{"compound": "ZrMo3", "space_group": "Pm-3n", "method": "r²SCAN", "total magnetic moment per atom [μB per atom]": 0.00}
{"compound": "Ca3Be3W2O12", "space_group": "Ia-3d", "method": "r²SCAN", "total magnetic moment per atom [μB per atom]": 0.00}
{"compound": "Ba2H4P2O6(HPO3)", "space_group": "P1", "method": "r²SCAN", "total magnetic moment per atom [μB per atom]": 0.00}
{"compound": "SbBr2F", "space_group": "Pnma", "method": "r2SCAN+D4", "total magnetic moment per atom [μB per atom]": 0.00}
{"compound": "Na6ZrO5", "space_group": "I4mm", "method": "r²SCAN", "total magnetic moment per atom [μB per atom]": 0.00}
{"compound": "RhVO4", "space_group": "Cmmm", "method": "GGA-PBE", "total magnetic moment per atom [μB per atom]": 0.00}
{"compound": "YCuCdP2", "space_group": "P3m1", "method": "r²SCAN", "total magnetic moment per atom [μB per atom]": 0.00}
{"compound": "KSmTe2", "space_group": "R-3m", "method": "GGA-PBE", "remark": "4f moments left out", "total magnetic moment per atom [μB per atom]": 0.00}
{"compound": "TlCoO2", "space_group": "P2_1/m", "method": "r2SCAN+U", "total magnetic moment per atom [μB per atom]": 0.00}
{"compound": "CuZnSn3P5", "space_group": "P1", "method": "r2SCAN+rVV10", "total magnetic moment per atom [μB per atom]": 0.00}
{"compound": "MnV(BO3)2", "space_group": "P-1", "method": "r2SCAN+rVV10", "total magnetic moment per atom [μB per atom]": 0.00}
{"compound": "LaIr", "space_group": "Pnma", "method": "r²SCAN", "total magnetic moment per atom [μB per atom]": 0.00}